compound & symmetry & case & method & result \\
\hline
rhombohedral BaLa$_2$Si$_2$S$_2$ & R-3m & - & DFT-r2SCAN & bulk modulus B$_0$ 67 GPa \\
orthorhombic BaSrTa$_2$O$_7$ & Immm & neutral vacant strontium site (VSr), Wyckoff position 2d at (0.5, 0, 0.5), in the Sr-rich limit & DFT-r2SCAN & formation energy E$_f$ 9.69 eV \\
Ba3Ag2S4 & C2/m & - & PBEsol, with HSE06's band energies & acoustic-mode share of the resistance to electron transport, to the nearest 5 percent 0.00 %; τ$_m$ (electrons) 15 fs; electron mobility μ$_e$ along the most favorable axis, from full electron–phonon matrix elements 78 cm2/V·s; n-type Seebeck coefficient magnitude predicted by that model for 10¹⁸ carriers/cm³ 320 μV/K; conduction-band density-of-states mass from the HSE06 band structure 0.34 m_e; ρ$_{acoustic}$/ρ$_{total}$ for holes, to the nearest 5% 0.00 % \\
Cu4FeGe2S7 & C2 & - & DFT-r2SCAN & elastic stiffness constant C$_{44}$ 51.6 GPa; elastic stiffness constant C$_{55}$ 31.4 GPa; elastic stiffness constant C$_{66}$ 50.7 GPa; elastic stiffness constant C$_{15}$ -13.3 GPa; elastic stiffness constant C$_{25}$ -2.4 GPa; elastic stiffness constant C$_{35}$ 11.4 GPa \\
trigonal Zn$_6$S$_2$SeTe$_3$ & P3m1 & - & DFT-HSE06 & calculated E$_g$ 1.29 eV \\
tetragonal Zn$_3$BeSe$_4$ & P-4m2 & - & DFT-r2SCAN & bulk modulus B$_0$ 69 GPa \\
orthorhombic Ni$_2$PdNpO$_8$ & Cmmm & - & DFT-HSE06 & magnitude of the largest Ni magnetic moment within atomic spheres 1.81 Bohr magnetons; magnitude of the largest Np magnetic moment within atomic spheres 1.06 Bohr magnetons; magnitude of the largest O magnetic moment within atomic spheres 0.75 Bohr magnetons; magnitude of the largest Pd magnetic moment within atomic spheres 0.13 Bohr magnetons \\
chalcopyrite silver gallium diselenide & I-42d & +0.8% [110] uniaxial strain & DFT-HSE06 & frequency of the lowest Γ-point optical mode (negative values denote imaginary frequencies) 30.91 cm^-1 \\
tetragonal ScZr$_2$Ir$_3$ & P4/mmm & - & DFT-r2SCAN & optical absorption per unit volume of a small spherical particle in water between 400 and 700 nm 17 μm²/μm³; optical absorption per unit volume of a small spherical particle in water between 700 and 1350 nm 4.8 μm²/μm³ \\
tetragonal LiAgPdCl$_6$ & P4$_2$nm & - & DFT-r2SCAN & effective mass of holes in the a–b plane 2.4 m_e; m*$_h$,∥c 8.1 m_e \\
cubic Ba$_6$HfO$_8$ & Fm-3m & - & DFT-r2SCAN & single-axis rms displacement u$_{rms}$ (Ba, 298 K) 0.106 Å; single-axis rms displacement u$_{rms}$ (Hf, 298 K) 0.067 Å; single-axis rms displacement u$_{rms}$ (O, 298 K) 0.097 Å \\
Tb2SiI2 & P-3m1 & - & r2SCAN+rVV10 & first-neighbor distance r(Tb–Si) 2.89 Å; first-neighbor distance r(Tb–I) 3.15 Å \\
tetragonal TiCdGa$_2$ & P4/mmm & - & PET-OMat-S (machine-learned potential) & bulk modulus B$_0$ 83 GPa \\
tetragonal TiGa$_2$Al & I4/mmm & - & DFT-r2SCAN & ε$_2$^inter(3 eV) 25; ε$_2$^inter(5 eV) 19 \\
tetragonal AgZn$_2$GaSe$_4$ & I-42m & fluorine on the selenium site (FSe) & r2SCAN with HSE06 band edges & zero-phonon line for hole capture in charge state -1 1.05 eV; relaxation energy for hole capture in charge state -1 0.40 eV; average phonon energy ⟨ħω⟩ for hole trapping at a defect of charge -1 18 meV; lower bound on the Huang–Rhys factor S for hole capture in charge state -1 21.7; classical barrier height E$_b$ for nonradiative h⁺ capture at q = -1 0.27 eV; peak photon energy emitted if hole capture by the -1 charge state is radiative 0.66 eV \\
orthorhombic Pb$_2$CoPaS$_5$ & Cmc2$_1$ & - & DFT-r2SCAN & average net Bader charge per Pb atom 1.11 e; average net Bader charge per Co atom 0.70 e; average net Bader charge per Pa atom 2.25 e; average net Bader charge per S atom -1.03 e \\